At the hybrid DFT (HSE06) level, substitutional oxygen on the phosphorus site (OP) in Zn2Si2AsP3 (space group #5) (4c site (0.25, 0.76, 0.27)) shows a (+/−) transition level above the valence band of 1.49 eV and a (+/−) transition level below the conduction band of 0.40 eV.
According to hybrid DFT (HSE06), P on Si's site next to interstitial H in alpha-quartz SiO2 (space group P3221) (remark: P_Si–H_i(+2) is lower with its parts further apart) has a (2+/0) transition level above the valence band of 3.20 eV.
According to r2SCAN with HSE06 band edges, an interstitial hydrogen atom (H_{i}) in Al2GeSe (space group #122) (remark: further charges may be stable) has a (+/−) transition level above the valence band of 0.99 eV and a (+/−) transition level below the conduction band of 0.82 eV.
According to hybrid DFT (HSE06), the tin–nitrogen complex (SnIn–NP) in indium monophosphide has a (+/0) donor level above the valence band of 1.29 eV and a (+/0) donor level below the conduction band of 0.06 eV.
According to r2SCAN with HSE06 band edges, substitutional manganese on the magnesium site (MnMg) in Mg3Al2Si3O12 (space group #230) (remark: Its formation energy is below zero at every Fermi level, so either the crystal takes up this defect in bulk, or a competing phase that would limit it isn't listed) has a (2+/+) double donor level above the valence band of 0.81 eV, a (2+/+) double donor level below the conduction band of 6.25 eV, a (+/0) donor level above the valence band of 2.13 eV and a (+/0) donor level below the conduction band of 4.92 eV.
According to r2SCAN with HSE06 band edges, substitutional calcium on the sodium site (CaNa) in Na2PtSe2 (space group #36) (crystallographic site 4a located at 0, 0.06, 0) has a (+/−) transition level above the valence band of 1.58 eV and a (+/−) transition level below the conduction band of 0.24 eV.
According to r2SCAN+rVV10 with HSE06 band edges, interstitial H in SrIn2P2 (space group P63/mmc) (remark: further charges may be stable) has a (+/−) transition level above the valence band of 0.32 eV and a (+/−) transition level below the conduction band of 0.70 eV.
At the r2SCAN with HSE06 band edges level, substitutional silicon on the gallium site (SiGa) in CdGaPS (space group #160) shows a (+/0) donor level above the valence band of 2.11 eV and a (+/0) donor level below the conduction band of 0.02 eV.
At the hybrid DFT (HSE06) level, substitutional germanium on the arsenic site (GeAs) in Ti2Ir2BiAs (space group #6) (crystallographic site 1a located at 0.99, 0, 0.51) shows a (0/−) acceptor level above the valence band of 0.01 eV and a (0/−) acceptor level below the conduction band of 1.23 eV.
At the hybrid DFT (HSE06) level, an arsenic-on-sulfur antisite (AsS) in ZnGaAsS (space group #160) shows a (0/−) acceptor level above the valence band of 0.04 eV and a (0/−) acceptor level below the conduction band of 1.87 eV.
According to r2SCAN with HSE06 band edges, substitutional lanthanum on the strontium site (LaSr) in Sr2Hf3O8 (space group #12) (remark: further charges may be stable) has a (+/0) donor level above the valence band of 5.29 eV and a (+/0) donor level below the conduction band of 0.67 eV.
According to r2SCAN with HSE06 band edges, substitutional silicon on the arsenic site (SiAs) in zinc pyroarsenate (space group #15) (Wyckoff position 8f (0.24, 0.02, 0.54)) (remark: further charges may be stable) has a (0/−) acceptor level above the valence band of 1.36 eV and a (0/−) acceptor level below the conduction band of 2.83 eV.
At the r2SCAN with HSE06 band edges level, substitutional carbon on the oxygen site (CO) in Zn2GaO2N (space group #36) (remark: further charges may be stable) shows a (0/−) acceptor level above the valence band of 1.98 eV and a (0/−) acceptor level below the conduction band of 0.66 eV.
According to r2SCAN with HSE06 band edges, Te on Sb's site in BaSbO(BO3) (space group Pnma) has a (+/−) transition level above the valence band of 2.76 eV, a (+/−) transition level below the conduction band of 2.07 eV, a (−/3−) transition level above the valence band of 2.94 eV and a (−/3−) transition level below the conduction band of 1.90 eV.
According to r2SCAN with HSE06 band edges, substitutional cobalt on the antimony site (CoSb) in Ba2BiSbO6 (space group #12) (remark: further charges may be stable) has a (0/−) acceptor level above the valence band of 0.79 eV, a (0/−) acceptor level below the conduction band of 2.02 eV, a (−/2−) double acceptor level above the valence band of 1.27 eV, a (−/2−) double acceptor level below the conduction band of 1.54 eV, a (2−/3−) triple acceptor level above the valence band of 1.67 eV and a (2−/3−) triple acceptor level below the conduction band of 1.14 eV.
At the r2SCAN with HSE06 band edges level, interstitial O in MgZn2O3 (space group Imm2) (remark: further charges may be stable) shows a (0/−) acceptor level above the valence band of 2.73 eV and a (0/−) acceptor level below the conduction band of 0.48 eV.
According to DD-RSH-CAM, substitutional magnesium on the terbium site (MgTb) in Tb2Ti2O5S2 (space group #139) (remark: further charges may be stable; 4f levels left out) has a (0/−) acceptor level above the valence band of 0.26 eV and a (0/−) acceptor level below the conduction band of 2.35 eV.
According to DFT (r2SCAN), the nitrogen–germanium complex (NO–GeY) in C-type yttrium sesquioxide (remark: some electrons of Ge_Y–N_O(-3) may be the host's own) has a (2−/3−) triple acceptor level above the valence band of 4.64 eV.
According to DFT (r2SCAN), the zirconium–tungsten complex (ZrIn–WIn) in bixbyite diindium trioxide has a (4+/3+) transition level above the valence band of 1.49 eV.
At the r2SCAN+rVV10 with HSE06 band edges level, substitutional nitrogen on the tellurium site (NTe) in BiSiTe3 (space group #162) shows a (0/−) acceptor level above the valence band of 0.02 eV and a (0/−) acceptor level below the conduction band of 1.16 eV.
At the hybrid DFT (HSE06) level, Sb on Sn's site in CaSnF6 (space group R-3) shows a (+/0) donor level above the valence band of 5.72 eV, a (+/0) donor level below the conduction band of 2.43 eV, a (0/−) acceptor level above the valence band of 6.01 eV and a (0/−) acceptor level below the conduction band of 2.14 eV.
At the r2SCAN with HSE06 band edges level, a sulfur self-interstitial (S_{i}) in Hg2ZnS3 (space group #36) shows a (2+/+) double donor level above the valence band of 0.50 eV, a (2+/+) double donor level below the conduction band of 0.76 eV, a (+/0) donor level above the valence band of 0.51 eV and a (+/0) donor level below the conduction band of 0.75 eV.
At the r2SCAN with HSE06 band edges level, a nitrogen self-interstitial (N_{i}) in indium mononitride (remark: further charges may be stable) shows a (3+/2+) triple donor level above the valence band of 0.11 eV, a (3+/2+) triple donor level below the conduction band of 0.56 eV, a (2+/+) double donor level above the valence band of 0.55 eV and a (2+/+) double donor level below the conduction band of 0.13 eV.
According to hybrid DFT (HSE06), substitutional lanthanum on the barium site (LaBa) in h-barium metatitanate (2b position, fractional coordinates 0, 0, 0.25) (remark: The perfect crystal gains by a distortion that a defect or a carrier set off in another calculation, so it is probably unstable at 0 K, and these numbers are for the undistorted form) has a (+/0) donor level above the valence band of 3.32 eV and a (+/0) donor level below the conduction band of 0.00 eV.